Calculated properties

Formula	Symmetry	System	Functional	Remark	Result
YHfZn4	Pmmm	-	DFT (r2SCAN)	-	λ at the reflectance dip 420 nm; reflectance R(λ_dip) 36 %
beta-silver(I) selenide	-	valence-band holes	r2SCAN + spin-orbit coupling	The undoped crystal's own electrons and holes change the coefficient by 10 μV/K or more up to 10²⁰ per cm³ at 300 K, up to 10²⁰ at 600 K and up to 10²¹ at 900 K, and the second set's often at heavier doping and lower temperature too. Those values, of which some even have their sign reversed, hang on the overlap, and on giving electrons and holes the same relaxation time. r2SCAN can close a real gap. HSE06 gives these bands no gap	thermopower S with 1e+18 carriers/cm³ at 600 K -34 μV/K; thermopower S with 1e+19 carriers/cm³ at 600 K -25 μV/K; thermopower S with 1e+20 carriers/cm³ at 600 K 70 μV/K; thermopower S with 1e+21 carriers/cm³ at 600 K 122 μV/K
AlGaSr2Se5	Cmc21	La_Sr, site 4a at 0 0.12 0.38	hybrid DFT (HSE06)	-	(0/+1) charge transition level above the VBM 2.24 eV; (0/+1) charge transition level below the CBM 0.03 eV
amorphous HfAlZrON (14.2 at.% Hf, 13.8 at.% Al, 11.4 at.% Zr, 37.5 at.% O and 23 at.% N)	-	-	r2SCAN+rVV10	a learned potential made the glass; this method failed its lab check; its conductivities tend to be low	Allen-Feldman thermal conductivity at 600 K 1.04 W/m-K
Zn2AgMg8	C2/m	-	DFT (r2SCAN)	-	perceptual lightness L* 93; color coordinate a* 0.00; CIELAB b* -1; metric chroma C*ab 1
Al3PdMg2	P63/mmc	-	DFT (r2SCAN)	-	average QTAIM atomic volume of Mg 6.4 Å^3; average QTAIM atomic volume of Pd 35.4 Å^3; average QTAIM atomic volume of Al 18.1 Å^3
KLaSi(CN2)4	P21212	holes	r2SCAN + spin-orbit coupling	-	thermopower S with 1e+18 carriers/cm³ at 300 K 682 μV/K; thermopower S with 1e+19 carriers/cm³ at 300 K 484 μV/K; thermopower S with 1e+20 carriers/cm³ at 300 K 290 μV/K; thermopower S with 1e+21 carriers/cm³ at 300 K 112 μV/K
Y6PN2S2	C2/m	-	DFT (r2SCAN)	-	ρλ product along the least favorable axis 29.6 ×10⁻¹⁶ Ω m²
Sc4Ru2RhSn	R-3m	-	DFT (r2SCAN)	-	scandium 3d density of states at the Fermi energy per eV per scandium atom 0.23; ruthenium 4d density of states at the Fermi energy per eV per ruthenium atom 0.29; rhodium 4d density of states at the Fermi energy per eV per rhodium atom 0.21; tin 5s density of states at the Fermi energy per eV per tin atom 0.026; tin 5p density of states at the Fermi energy per eV per tin atom 0.17
mu-Nb6Fe7	R-3m	-	DFT (r2SCAN)	-	fractional change in magnetic moment per fractional change in volume 1.30; bulk modulus B 174 GPa
AuAgF6	P312	-	DFT (r2SCAN)	-	largest linear electro-optic coefficient 30.5 pm/V; (n³r)_max 703 pm/V; maximum n³r/ε with ε along the applied field 67.5 pm/V
Y2Sc6N	Fm-3m	-	SevenNet-0 (machine-learned potential)	-	lowest q = 0 optical phonon frequency ν_opt (minus sign if imaginary) -374.4 cm^-1
Sn4RhFe	I422	-	DFT (r2SCAN)	-	Bader partial charge averaged over Fe sites 0.09 e; Bader partial charge averaged over Rh sites -0.87 e; Bader partial charge averaged over Sn sites 0.20 e
Zn2SrK2O4	C2/m	-	DFT (r2SCAN)	-	hole effective mass along b 4.5 m_e; effective mass of holes at 14° to the a-axis 5.8 m_e; hole mass 14° off the ab-plane normal 12 m_e
amorphous Se-As (26 at.% As, balance Se)	-	-	DFT (r2SCAN)	a learned potential made the glass	dielectric constant κ (static) 9.550
AgY3	P4/mmm	-	DFT (r2SCAN)	-	imaginary dielectric function ε2 (interband only) at 3 eV 8.4; imaginary dielectric function ε2 (interband only) at 5 eV 4.6
RhSBr	F-43m	-	DFT (r2SCAN)	-	energy offset between the first and second valence bands 0.00 eV
FeLaGe3	Cmmm	-	DFT (r2SCAN)	-	magnetic moment per atom 0.0 Bohr magnetons per atom
Ga(010) on TaSi2(11−21) (C40 structure)	-	-	r2SCAN+rVV10	-	ideal work of separation 2.17 J/m²; adhesion work (no more than twice the surface energy of the metal) 2.17 J/m²; interfacial distance 1.86 Å
SnCu3	R-3m	-	DFT (r2SCAN)	-	perceptual lightness L* 89; color coordinate a* -1; CIELAB b* 4; metric chroma C*ab 4
Cs3Br2I	P-3m1	-	WC	-	theoretical lowest direct bandgap 3.979 eV
Ba3BiN2	Cmcm	-	r2SCAN+rVV10	-	Ba 5p orbital occupancy per atom 5.9; normalized first moment of the occupied Ba 5p projected density of states about the VBM -13.93 eV; Bi 6s orbital occupancy per atom 1.9; normalized first moment of the occupied Bi 6s projected density of states about the VBM -10.05 eV; Bi 6p orbital occupancy per atom 4.8; normalized first moment of the occupied Bi 6p projected density of states about the VBM -1.57 eV
trirutile Bi2MgO6	-	-1.5% uniaxial strain along [110]	DFT (r2SCAN)	-	E_strained − E_unstrained 2.615 meV per atom; uniaxial stress (+ tensile, − compressive) -4.036 GPa
ZnHf5	P4/mmm	-	DFT (r2SCAN)	-	hafnium 5d density of states at the Fermi energy per eV per hafnium atom 1.10; zinc 3d density of states at the Fermi energy per eV per zinc atom 0.016